r2SCAN meta-GGA predicts that SnB₂S₄ (Cccm) has an energy above hull of 47 meV/atom, a cohesive energy of 4.37 eV/atom, a density of 3.40 g/cm³ and a formation energy with spin-orbit coupling of -0.445 eV/atom.
r2SCAN meta-GGA gives In₂Cu₄La₃ (C2/m) an elastic constant (C11) of 76.4 GPa, an elastic constant (C12) of 61.2 GPa, an elastic constant (C13) of 49.4 GPa, an elastic constant (C22) of 108 GPa, an elastic constant (C23) of 51.9 GPa and an elastic constant (C33) of 90.4 GPa.
r2SCAN+rVV10 gives Se-Ga glass (19 at.% Ga, balance Se) (remark: a learned potential made the glass) a density of 4.430 g/cm³, a Young's modulus of 17.953 GPa, a mean coordination of 2.549, a mean bond length of 2.401 Å and a formation energy of -0.220 eV/atom.
PET-OMat-S (machine-learned potential) predicts that LiKCsP (R3m) has a lowest optical phonon at the zone centre (negative if imaginary) of 66.34 cm⁻¹.
r2SCAN+rVV10 gives Fm-3m Pd(110) on F-43m BAs(110) (remark: this method failed a lab check: work of separation) a work of separation of 2.75 J/m².
r2SCAN meta-GGA gives GaAu₂AgSc₄ (R-3m) a mean interband ε2 from 800 to 2500 nm of 12.
r2SCAN meta-GGA gives Pt₆Pd₆Ca (Immm) a mean Bader charge (Ca) of 1.50 e, a mean Bader charge (Pd) of 0.02 e and a mean Bader charge (Pt) of -0.27 e.
r2SCAN+U+rVV10 predicts that CrGaIn₂Br₆ (R-3) has an energy above hull of 93 meV/atom and a density of 4.59 g/cm³.
r2SCAN meta-GGA gives Sr2CaAl (P4/mmm) a nearest neighbours (Sr–Al) of 3.41 Å and a nearest neighbours (Ca–Ca) of 3.99 Å.
PET-OMat-S (machine-learned potential) gives PtPd₄ (Fmmm) a volume of 15.3 Å³/atom.
HSE06 with spin–orbit coupling gives hole-type charge carriers in C₁₄H₁₆N₂O₈Zn (P-1) a Seebeck coefficient at 300 K (doping 1e+18 per cm³) of 661 μV/K, a Seebeck coefficient at 300 K (doping 1e+19 per cm³) of 463 μV/K, a Seebeck coefficient at 300 K (doping 1e+20 per cm³) of 270 μV/K and a Seebeck coefficient at 300 K (doping 1e+21 per cm³) of 103 μV/K.
r2SCAN+rVV10 predicts that SnPdSrSb (Cmcm) has a resistivity times mean free path along worst axis of 34.8 ×10⁻¹⁶ Ω m².
r2SCAN meta-GGA gives the (1 1 0) CoTa₄P surface (P4/mcc) (outermost layer Ta, subsurface CoP) a work function of 3.62 eV.
r2SCAN meta-GGA gives Pd₃NiCa₂Ge₄ (P-4m2) a resistivity times mean free path along worst axis of 36.3 ×10⁻¹⁶ Ω m².
r2SCAN meta-GGA predicts that 6H-perovskite Ru₂ErBa₃O₉ has a distance to the next valence band of its spin of 0.08 eV.
B3LYP gives MgGe₃Se₄ (R3) a volume of 27.4 Å³/atom.